Calculated properties

1. defect chalcopyrite zinc gallium telluride (#82): DFT (PBE) m$_{e}$* 0.11 mₑ
2. YZnGa (#194), (10-12) slab: r2SCAN+rVV10 workfunction 3.55 eV